Computed values

[MACE-MPA-0 (machine-learned potential)] As2SiO5 [Cmc21] (remark: doubtful: it relaxed to a cell whose proportions differ from the given one's by over 8%): cell volume = 493.3 Å³, number of formula units Z = 4
[PET-OMAD-S (machine-learned potential)] bismuth oxyselenide [I4/mmm]: conventional cell volume = 181.9 Å³, number of atoms in the cell = 10, volume per atom = 18.19 Å³
[DFT (PBE)] PdSb2 [Pa-3]: volume of the conventional unit cell = 282.6 Å³, number of atoms in the cell = 12, volume per atom = 23.55 Å³
[r2SCAN meta-GGA] Rh3AuZn4 [Pmmm]: unit cell volume = 110.2 Å³, number of atoms in the cell = 8, volume per atom = 13.77 Å³
[WC] MgZnHgO3 [P2/m]: unit-cell volume = 143.1 Å³, number of atoms in the cell = 12, volume per atom = 11.92 Å³
[PET-MAD-S 1.6 (machine-learned potential)] β-lithium orthophosphate [Pmn21]: conventional cell volume (Z = 2) = 152.9 Å³, volume per atom = 9.558 Å³
[revPBE] CdSnO3 [C2/m]: volume of the unit cell = 301.2 Å³, number of formula units Z = 4, volume per atom = 15.06 Å³
[LAK] dititanium carbide [P-3m1]: cell volume V = 40.90 Å³, number of formula units Z = 1, volume per atom = 13.63 Å³
[r2SCAN meta-GGA] Mg3RhSn [Cmcm]: unit-cell volume = 389.6 Å³, number of formula units Z = 4
[MACE-MPA-0 (machine-learned potential)] Li2NbBiO6 [R-3]: unit cell volume (hexagonal axes) = 357.0 Å³, number of atoms in the cell = 30, volume per atom = 11.90 Å³
[r2SCAN+rVV10] ZrSn3TeSe7 [Pm]: conventional cell volume = 329.6 Å³, number of formula units Z = 1, volume per atom = 27.46 Å³
[r2SCAN meta-GGA] Na2AgAs [Cmcm]: cell volume V = 361.1 Å³, number of formula units Z = 4
[r2SCANh] HgSc2O4 [Fd-3m]: unit cell volume = 742.0 Å³, number of formula units Z = 8, volume per atom = 13.25 Å³
[MACE-MPA-0 (machine-learned potential)] Co3CuAl4 [P4/mmm]: cell volume (8 atoms) = 95.29 Å³
[r2SCAN+U+rVV10] CoMoF7 [P-1]: unit-cell volume (18 atoms) = 254.2 Å³
[r2SCAN+rVV10] LaGeTe3 [P21/c]: unit-cell volume = 652.4 Å³, number of atoms in the cell = 20, volume per atom = 32.62 Å³
[WC] ScPd [Pm-3m]: cell volume = 34.82 Å³, number of atoms in the cell = 2
[GFN1-xTB (tight binding)] InGa2As3 [P3m1]: unit-cell volume = 147.3 Å³, number of formula units Z = 1, volume per atom = 24.55 Å³
[r2SCAN meta-GGA] Ba4GaTaO8 [Cmmm]: cell volume V (28 atoms) = 439.0 Å³
[HSE06+D3] Na2Mo3Te3O16 [C2]: unit cell volume = 647.0 Å³, number of atoms in the cell = 48
[HSEsol] In32PoSe32S15 [Imm2]: cell volume V = 5291 Å³, number of atoms in the cell = 160, volume per atom = 33.07 Å³
[PET-MAD-S 1.6 (machine-learned potential)] Mg3PAs [Cmme]: conventional cell volume = 448.1 Å³, number of formula units Z = 4, volume per atom = 22.40 Å³
[PET-MAD-S 1.6 (machine-learned potential)] ZnAl [R-3m]: cell volume (hexagonal axes) = 91.11 Å³, number of formula units Z = 3, volume per atom = 15.18 Å³
[DFT (PBEsol)] BeZnSn2As4 [I-4]: conventional cell volume (Z = 2) = 374.3 Å³, volume per atom = 23.40 Å³